DFT results

Task: estimate the r2SCAN+rVV10 with HSE06 band edges result for 1L-SiH/1L-MoTeS.
Answer: conduction band offset of SiH with respect to MoTeS 2.11 eV